DFT results

At the r2SCAN+rVV10 level, I4/m Zr5Te4(110) on P31c Si3N4(10-10) shows a shortest distance across the interface of 2.14 Å and an interface dipole of 0.25 eV.

According to r2SCAN+rVV10, monoclinic C₁₅H₁₄N₄O (P2₁) has a per-atom electron population of the occupied C(2p) states of 2.7, a barycentre of the filled part of the C 2p band referenced to the valence band edge Ev of -5.34 eV, a per-atom electron population of the occupied H(1s) states of 0.7, a barycentre of the filled part of the H 1s band referenced to the valence band edge Ev of -6.54 eV, a per-atom electron population of the occupied O(2p) states of 4.1 and a barycentre of the filled part of the O 2p band referenced to the valence band edge Ev of -4.99 eV.

According to r2SCAN+rVV10, P42/nmc ZrO2(101) on R-3m Sb2Te3(0001) has an ideal work of separation of 0.38 J m⁻², a shortest distance across the interface of 2.97 Å and an interface dipole of 0.25 eV.

At the r2SCAN level, orthorhombic magnesium tungsten nitride Mg₃WN₃ (Cmcm) shows an unscreened free-carrier plasma energy ħω_p of 2.50 eV, a minimum Drude plasma frequency over polarization directions of 0.35 eV, a lowest bulk plasmon energy of 15.04 eV, an interband absorption edge of 0.72 eV, a solar absorptivity of the opaque material of 64 % and a T_vis of a 10 nm film of 48 %.

According to r2SCAN+rVV10, rhombohedral Na₂BeGeCl₆ (R3) has an absolute value of eQV_zz/h at the germanium nucleus of 34.0 MHz and a highest nuclear quadrupole resonance frequency of germanium of 5.67 MHz.

According to MACE-MPA-0 (machine-learned potential), tetragonal hafnium silicide Hf₃Si₂ (P4/mbm) has a volume per atom of 17.9 Å^3/atom.

At the r2SCAN level, orthorhombic intermetallic TaNb₂Mo₃ (Cmmm) shows a lowest zone-centre optic mode frequency (negative when imaginary) of 121.8 cm⁻¹.

According to PBEsol, monoclinic Nb₂V₂Cr₆CoNi (P2/m) has a volume per atom of 12.5 Å^3/atom.

At the r2SCAN level, BaB6 (Pm-3m) shows a bulk modulus K of 150 GPa.

At the r2SCAN level, cubic intermetallic RhAu₇ (Fm-3m) shows an ε′(633 nm) of -15 and an imaginary part of the dielectric constant at a wavelength of 633 nm of 15.

According to r2SCAN with HSE06 band edges, Rh_Ta in tetragonal strontium rhodium tantalum oxide Sr₂RhTaO₆ (I4/m) (in the growth that favours it most) (remark: further charges may be stable) has a formation energy in the -2 charge state with the Fermi level at the valence band maximum of 3.06 eV.

According to r2SCAN, rhombohedral Pb₇Mn₂Si₆O₂₁ (R32) has a net magnetic moment μ of 0.00 Bohr magnetons per atom.